## LiRh (#187)
DFT-r2SCAN results
logarithmic derivative of the magnetic moment with respect to volume: 1.68
bulk modulus −V(∂P/∂V): 110 GPa

## Pd₄SiP (#141), (110)-oriented surface, film 4.0 angstroms in thickness
optB88-vdW results
remark: doubtful: it includes the strain energy of another functional's geometry
surface energy per unit area: 1.21 J/m²

## Li2InGaO4 (P2/m)
DFT-r2SCAN results
calculated bandgap: 3.57 eV

## MgB₄O₇ (#63)
DFT-r2SCAN results
r2SCAN gap without SOC: 7.67 eV

## MgZr2Cu6 (P6/mmm)
DFT-r2SCAN results
elastic stiffness C11: 197 GPa
elastic stiffness C12: 110 GPa
elastic stiffness C13: 83.3 GPa
elastic stiffness C33: 112 GPa
elastic stiffness C44: 34.8 GPa

## Sr2PbBiP (P21/m)
r2SCAN+SOC results
valence-band spin-splitting energy: 0.00 meV
valence-band spin-splitting coefficient α: 0.00 eV Å
spin splitting of the conduction band: 0.00 meV
linear spin-splitting coefficient of the conduction band: 0.00 eV Å

## ZnFe(O₂)F₅ (#74)
r2SCAN+U results
logarithmic derivative of the magnetic moment with respect to volume: 0.03
bulk modulus −V(∂P/∂V): 18.5 GPa

## Ba₂CaPd₃O₆ (#69)
DFT-HSE06 results
clamped-ion dielectric permittivity ε(∞): 4.72
real part of the refractive index: 2.17
birefringence: 0.209
reflectivity below the band gap: 0.137
electronic contribution to the polarizability: 25.0 Å³ per formula unit

## ScNb3O6 (P6322)
DFT-r2SCAN results
orientationally averaged coefficient of linear thermal expansion αL at room temperature from fully quasiharmonic r²SCAN calculations: 6.0 10⁻⁶/K
degree of cancellation of the positive thermal expansivity contribution by negative-γ phonon modes at room temperature (r2SCAN meta-GGA): 0.00 %

## La₃Ru₂Si₄ (#12)
DFT-r2SCAN results
ε2 at 0.5 eV excluding the intraband (Drude) term: 55
ε2 at 0.75 eV excluding the intraband (Drude) term: 38
ε2 at 1 eV excluding the intraband (Drude) term: 29
ε2 at 1.25 eV excluding the intraband (Drude) term: 21
ε2 at 1.5 eV excluding the intraband (Drude) term: 20
ε2 at 2 eV excluding the intraband (Drude) term: 15

## ullmannite-type IrSbSe (P213)
HSE06, with r2SCAN's spin-orbit correction results
calculated bandgap of the PV cell absorber: 1.83 eV

## CdRu₂O₆ (#162)
DFT-r2SCAN results
magnetic moment: 0.00 Bohr magnetons per atom

## Cs2TiF6 (Fm-3m), electrons
r2SCAN+SOC results
remark: The electrons are so heavy that they may hop rather than move in bands, which the calculation assumes
thermoelectric power at room temperature and a carrier density of 1e+18 cm⁻³: -834 μV K⁻¹
thermoelectric power at room temperature and a carrier density of 1e+19 cm⁻³: -636 μV K⁻¹
thermoelectric power at room temperature and a carrier density of 1e+20 cm⁻³: -437 μV K⁻¹
thermoelectric power at room temperature and a carrier density of 1e+21 cm⁻³: -238 μV K⁻¹

## Ga₃N₂P (#156), (11-20)-oriented surface, film 8.5 angstroms in thickness
DFT-r2SCAN results
average nearest-neighbor distance ⟨dNN⟩: 1.980 angstrom
geometric slab thickness excluding atomic radii: 8.099 angstrom
minimum distance between any two atoms: 1.844 angstrom

## NaAg₂SbCl₈ (#2)
r2SCAN+rVV10 shifted to the HSE06 gap results
long-wavelength index of refraction: 2.15
clamped-ion dielectric permittivity ε(∞): 4.64
real part of the complex refractive index at 589 nm: 2.30
Δn (long-wavelength limit): 0.211
double refraction for 589 nm light: 1.046
photon energy at which the direct absorption coefficient reaches 1 μm⁻¹: 1.56 eV

## Rb₃InV₂O₈ (#164)
r2SCAN+SOC results
valence-band spin-splitting energy: 0.00 meV
valence-band spin-splitting coefficient α: 0.00 eV Å
spin splitting of the conduction band: 0.00 meV
linear spin-splitting coefficient of the conduction band: 0.00 eV Å

## La₈P₃Te₄Se (#166)
r2SCAN+rVV10 results
ħω_p (intraband, unscreened): 2.78 eV
lowest of the three principal unscreened plasma energies: 2.12 eV
lowest plasmon excitation energy: 1.59 eV
photon-energy span of the clear window above the plasmon: 0.00 eV
solar absorptance αs (opaque): 62 %
visible light transmission (VLT) through a 10 nm film: 69 %

## La3Au3Sb4 (I-43d), La 3d core level, reference: fcc lanthanum, in space group 225
DFT-r2SCAN results
initial-state contribution to the core-level shift: -0.32 eV

## Cs2Na2Mg4SbAs3 (I4mm), -2.4% biaxial strain in the (001) plane
DFT-r2SCAN results
wavenumber of the lowest-lying optical phonon at the Brillouin zone centre (negative if imaginary): 52.47 1/cm
average high-frequency dielectric constant: 6.243
n_avg (long-wavelength limit, mean over directions): 2.499

## RbNa₂BO₃ (#59)
DFT-r2SCAN results
remark: without LO-TO splitting
highest phonon wavenumber at q = 0 (without LO–TO splitting): 1251 1/cm

## Pd₆ThO₈ (#225)
DFT-r2SCAN results
crystal density: 7.24 g/cc
decomposition energy (negative if stable): 32 meV/atom
cohesive energy Ec: 4.83 eV/atom

## antiperovskite Ca₃SbN
DFT-r2SCAN results
slope of Eg versus pressure: -27.1 meV/GPa
calculated band-gap deformation potential dE_g/d ln V: 1.70 eV
calculated derivative of the smallest direct gap with respect to ln V: 1.70 eV
bulk modulus −V(∂P/∂V): 62.7 GPa

## La₂Zn₃Ga₄Al (#115)
DFT-r2SCAN results
volume: 19.6 Å^3/atom

## LaCuOS(001) (P4/nmm) deposited on K₂Te(110) (Fm-3m), lattice match 2
r2SCAN+rVV10 results
interface separation energy: 0.804 J/m²
shortest film–substrate distance: 2.56 angstrom

## Ca₃Hf₂ZrN₆ (#12), at a temperature of 300 K
DFT-r2SCAN results
cubic force at classical thermal amplitudes (% of harmonic): 11
percent 4-phonon contribution to τ⁻¹ of heat-carrying phonons: 7
100 × κC/(κP + κC): 5

## Sc3SbSe2Te4 (R3m)
HSE06+D3(BJ) results
volume: 26.9 Å^3/atom

## ScSb on 4H-SiC(0001)
DFT-r2SCAN results
γ_int: 1.61 J/m²

## ScV₂O₄ (#65)
DFT-r2SCAN results
maximum atomic magnetic moment μ_max: 1.78 Bohr magnetons
magnetic polarization J: 0.00 T
magnitude of the spin polarization at the Fermi level: 0.00 %
energy advantage of parallel spin alignment over the best alternative arrangement: -169.1 meV per magnetic atom

## HfCu2Au2 (R-3m)
DFT-r2SCAN results
ε2 at 3 eV excluding the intraband (Drude) term: 13
ε2 at 5 eV excluding the intraband (Drude) term: 11

## NiZn3 (I4/mmm), on the lattice of NiAu3
DFT (LDA) results
calculated bandgap: 0.00 eV

## BaV₂TeO₈ (#14), Va_O center, on the 4e position, fractional coordinates 0.37, 0.54, 0.95
DFT-HSE06 results
E(+2/+1) - E_VBM: 2.38 eV
E_CBM - E(+2/+1): 1.50 eV

## Mg₂Sc₂Pd₃Pt₉ (#139)
HSEsol results
volume: 15.0 Å^3/atom